First-principles data

According to PET-OMat-S (machine-learned potential), CaCu5-type LaNi5 (P6/mmm) has a conventional cell volume of 85.21 Å³ and a number of atoms in the cell of 6.
According to r2SCAN+U+rVV10, V2WO7 (P21/c) has a volume of the conventional unit cell (40 atoms) of 434.8 Å³.
At the HSE06 level, Na4Sr2SiAs4 (Cc) shows a unit cell volume of 1173 Å³ and a number of atoms in the cell of 44.
According to r²SCAN, V6Mo3MnCr2 (Cmmm) has a volume of the unit cell (24 atoms) of 316.1 Å³.
At the r²SCAN level, Lu2Fe3Si (R-3m) shows a unit cell volume (hexagonal axes, Z = 3) of 279.5 Å³ and a volume per atom of 15.53 Å³.
At the PET-OMat-S+D3(BJ) (machine-learned potential) level, ScInY2N4 (C2/m) shows a unit-cell volume of 210.7 Å³ and a number of formula units Z of 2.
According to r2SCAN+rVV10, Rb3ZnCl6 (Cmc21) has a unit cell volume of 1342 Å³ and a number of atoms in the cell of 40.
At the PET-OMat-S (machine-learned potential) level, Nb3C2 (P63/mmc) shows a cell volume (10 atoms) of 136.6 Å³ and a volume per atom of 13.66 Å³.